First-principles data

| compound | symmetry | case | functional | remark | result |
|---|---|---|---|---|---|
| emplectite (BiCuS2) | - | point defect v_Cu | r2SCAN+rVV10 with HSE06 band edges | - | transition level ε(0/−1) measured from the VBM 0.06 eV; transition level ε(0/−1) measured down from the CBM 1.24 eV |
| chalcopyrite cadmium germanium arsenide | I-42d | point defect Ge_i | DFT-HSE06 | further charges may be stable | transition level ε(+2/+1) measured from the VBM 0.51 eV; transition level ε(+2/+1) measured down from the CBM 0.01 eV; transition level ε(+1/0) measured from the VBM 0.52 eV; transition level ε(+1/0) measured down from the CBM 0.00 eV |
| Ru2HfSi | Fm-3m | In on Si's site | r2SCAN with HSE06 band edges | Its formation energy is below zero at every Fermi level, so either the crystal takes up this defect in bulk, or a competing phase that would limit it isn't listed | transition level ε(0/−1) measured from the VBM 0.00 eV; transition level ε(0/−1) measured down from the CBM 0.84 eV |
| ordered AgCd0.5Zn1.5GaS4 | P1 | point defect Al_Zn, crystallographic site 1a located at 0.99, 0.5, 0.76 | DFT-HSE06 | - | transition level ε(+1/0) measured from the VBM 2.63 eV; transition level ε(+1/0) measured down from the CBM 0.04 eV |
| non-crystalline SiO2 | - | point defect v_O, arithmetic mean over sites | DFT-HSE06 | this method failed its lab check; a learned potential made the glass; HSE06 spreads holes too much in silica | transition level ε(+2/+1) measured from the VBM 3.18 eV; transition level ε(+2/+1) measured down from the CBM 4.31 eV; transition level ε(+1/0) measured from the VBM 1.93 eV; transition level ε(+1/0) measured down from the CBM 5.56 eV; transition level ε(−1/−2) measured from the VBM 7.08 eV; transition level ε(−1/−2) measured down from the CBM 0.41 eV |
| clinopyroxene zinc metasilicate | - | point defect Si_Zn, 4e site (0, 0.77, 0.25) | DD-RSH-CAM | further charges may be stable | transition level ε(+2/0) measured from the VBM 6.43 eV; transition level ε(+2/0) measured down from the CBM 1.39 eV |
| Mg4N4Zr | P-1 | point defect O_N, Wyckoff 2i, at 0.35 0.34 0.49 in direct coordinates | DFT-HSE06 | - | transition level ε(+1/0) measured from the VBM 2.38 eV; transition level ε(+1/0) measured down from the CBM 0.03 eV |
| Mg2VN3 | Cmc21 | interstitial H | DFT-HSE06 | - | transition level ε(+1/0) measured from the VBM 2.14 eV; transition level ε(+1/0) measured down from the CBM 0.91 eV |
| ScTiSbO6 | P-31c | interstitial H | DFT-HSE06 | further charges may be stable | transition level ε(+1/0) measured from the VBM 3.79 eV; transition level ε(+1/0) measured down from the CBM 0.64 eV |
| Li2Mg2(SO4)3 | Pbcn | Cl on O's site, site 8d at 0.06 0.45 0.64 | r2SCAN with HSE06 band edges | - | transition level ε(0/−1) measured from the VBM 3.95 eV; transition level ε(0/−1) measured down from the CBM 3.82 eV |
| MgO10P2Ti2 | P2_1/c | point defect v_Mg | r2SCAN with HSE06 band edges | - | transition level ε(+2/+1) measured from the VBM 0.96 eV; transition level ε(+2/+1) measured down from the CBM 4.11 eV; transition level ε(−1/−2) measured from the VBM 1.88 eV; transition level ε(−1/−2) measured down from the CBM 3.19 eV |
| AsCaCu | P6_3/mmc | point defect Ge_As | DFT-HSE06 | - | transition level ε(0/−1) measured from the VBM 0.00 eV; transition level ε(0/−1) measured down from the CBM 0.52 eV |
| HgP2 | Pna2_1 | point defect O_P, crystallographic site 4a located at 0.01, 0.73, 0.15 | DD-RSH-CAM | - | transition level ε(+1/−1) measured from the VBM 1.16 eV; transition level ε(+1/−1) measured down from the CBM 0.72 eV |
| cubic BaZrO3 | Pm-3m | interstitial Zr | r2SCAN with HSE06 band edges | further charges may be stable | transition level ε(+4/+3) measured from the VBM 3.82 eV; transition level ε(+4/+3) measured down from the CBM 0.87 eV |
| Hf2N2S | P-3m1 | point defect v_N | DD-RSH-CAM | further charges may be stable | transition level ε(+3/+2) measured from the VBM 0.50 eV; transition level ε(+3/+2) measured down from the CBM 1.39 eV; transition level ε(+2/+1) measured from the VBM 0.66 eV; transition level ε(+2/+1) measured down from the CBM 1.23 eV; transition level ε(+1/0) measured from the VBM 1.88 eV; transition level ε(+1/0) measured down from the CBM 0.01 eV |
| monoclinic barium orthotitanate | - | point defect v_Ti | r2SCAN with HSE06 band edges | further charges may be stable | transition level ε(0/−2) measured from the VBM 2.41 eV; transition level ε(0/−2) measured down from the CBM 3.32 eV; transition level ε(−2/−3) measured from the VBM 2.92 eV; transition level ε(−2/−3) measured down from the CBM 2.81 eV; transition level ε(−3/−4) measured from the VBM 3.02 eV; transition level ε(−3/−4) measured down from the CBM 2.71 eV |
| monoclinic hafnium dioxide | P2_1/c | Sr_Hf-Sc_Hf | DFT-HSE06 | the host may rearrange around Sc_Hf–Sr_Hf(-1) | transition level ε(−1/−3) measured from the VBM 1.69 eV; transition level ε(−1/−3) measured down from the CBM 4.00 eV |
| ErFMoO4 | P2_1/c | point defect S_F | DFT-HSE06 | further charges may be stable; 4f levels left out | transition level ε(+3/+1) measured from the VBM 2.50 eV; transition level ε(+3/+1) measured down from the CBM 2.74 eV; transition level ε(+1/−1) measured from the VBM 3.23 eV; transition level ε(+1/−1) measured down from the CBM 2.00 eV |
| ordered In0.5Al0.5N | Pna2_1 | point defect Tm_In | r2SCAN with HSE06 band edges | 4f levels left out | transition level ε(+1/0) measured from the VBM 0.08 eV; transition level ε(+1/0) measured down from the CBM 2.70 eV |
| cubic diamond (carbon) | - | N_C-As_C | DFT-r2SCAN | - | transition level ε(+2/+1) measured from the VBM 1.69 eV; transition level ε(+1/0) measured from the VBM 2.48 eV |
| HfSiO4 | I41/amd | Al on Si's site next to interstitial H | DFT-HSE06 | - | transition level ε(+1/0) measured from the VBM 0.25 eV; transition level ε(+1/0) measured down from the CBM 6.99 eV; transition level ε(0/−2) measured from the VBM 5.29 eV; transition level ε(0/−2) measured down from the CBM 1.95 eV |
| BaCaP2Zn | Cmc2_1 | point defect C_P, crystallographic site 4a located at 0, 0.16, 0.55 | DFT-HSE06 | - | transition level ε(0/−1) measured from the VBM 0.50 eV; transition level ε(0/−1) measured down from the CBM 0.70 eV |
| ZrF4 | P21/c | interstitial Cu | DFT-HSE06 | - | transition level ε(+2/+1) measured from the VBM 4.36 eV; transition level ε(+2/+1) measured down from the CBM 3.48 eV |
| CsSe3TmZn | Cmcm | point defect v_Zn | r2SCAN+rVV10 with HSE06 band edges | further charges may be stable; 4f levels left out | transition level ε(+2/0) measured from the VBM 0.18 eV; transition level ε(+2/0) measured down from the CBM 2.89 eV; transition level ε(−1/−2) measured from the VBM 1.09 eV; transition level ε(−1/−2) measured down from the CBM 1.97 eV |
| zinc aluminum telluride (ZnAl2Te4) | I-4 | point defect Li_Zn | r2SCAN+rVV10 with HSE06 band edges | - | transition level ε(0/−1) measured from the VBM 0.09 eV; transition level ε(0/−1) measured down from the CBM 2.35 eV |
| AgCu2Se4Ta | P-42m | point defect Ta_Cu | r2SCAN+rVV10 with HSE06 band edges | - | transition level ε(+1/0) measured from the VBM 1.03 eV; transition level ε(+1/0) measured down from the CBM 1.28 eV; transition level ε(0/−1) measured from the VBM 2.07 eV; transition level ε(0/−1) measured down from the CBM 0.24 eV |
| AgZn2GaSe4 | I-42m | Zn vacancy | r2SCAN with HSE06 band edges | - | transition level ε(+2/0) measured from the VBM 0.12 eV; transition level ε(+2/0) measured down from the CBM 1.72 eV; transition level ε(0/−1) measured from the VBM 0.30 eV; transition level ε(0/−1) measured down from the CBM 1.54 eV; transition level ε(−1/−2) measured from the VBM 0.49 eV; transition level ε(−1/−2) measured down from the CBM 1.35 eV |
| beta-tantalum oxynitride | P2_1/c | point defect Ti_Ta | DFT-HSE06 | - | transition level ε(+3/+2) measured from the VBM 0.70 eV; transition level ε(+3/+2) measured down from the CBM 2.45 eV |
| BeP2Sn | I-42d | point defect P_i | r2SCAN with HSE06 band edges | - | transition level ε(+1/−1) measured from the VBM 1.20 eV; transition level ε(+1/−1) measured down from the CBM 0.44 eV |
| CaMg2N2 | P-3m1 | interstitial Mg | r2SCAN with HSE06 band edges | further charges may be stable | transition level ε(+2/+1) measured from the VBM 3.19 eV; transition level ε(+2/+1) measured down from the CBM 0.06 eV; transition level ε(+1/0) measured from the VBM 3.24 eV; transition level ε(+1/0) measured down from the CBM 0.02 eV |
| AgP2ScSe6 | P-31c | point defect Sb_Se | DFT-HSE06 | - | transition level ε(0/−1) measured from the VBM 1.11 eV; transition level ε(0/−1) measured down from the CBM 1.28 eV |
| half-Heusler yttrium palladium bismuthide | - | point defect v_Y | DFT-HSE06 | - | transition level ε(0/−1) measured from the VBM 0.00 eV; transition level ε(0/−1) measured down from the CBM 0.30 eV; transition level ε(−1/−2) measured from the VBM 0.04 eV; transition level ε(−1/−2) measured down from the CBM 0.27 eV; transition level ε(−2/−3) measured from the VBM 0.08 eV; transition level ε(−2/−3) measured down from the CBM 0.22 eV |